With DFT (r2SCAN), we obtain for Sc3RuCu2 (Cmmm) a real relative permittivity (n² − k²) at 633 nm of 0.87 and an imaginary part of the dielectric constant at a wavelength of 633 nm of 10.
Calculations on La-ended La2SiO5 (010) covered by Ir (111) with r²SCAN+rVV10 with HSE06 band edges yield a ΦBn of 3.08 eV.
With DFT (r2SCAN), we obtain for Ni6Y2B (Fm-3m, cubic) a Ni atomic magnetic moment μ(Ni) of 0.18 Bohr magnetons and a B atomic magnetic moment μ(B) of 0.04 Bohr magnetons.
Calculations on Ba vacancy in BaPr2Sc2O7 (P42/mnm) with r²SCAN with HSE06 band edges (remark: further charges may be stable; 4f levels left out) yield a (1-/2-) level relative to the valence band maximum of 1.06 eV and a (1-/2-) level's depth below the conduction band minimum of 4.11 eV.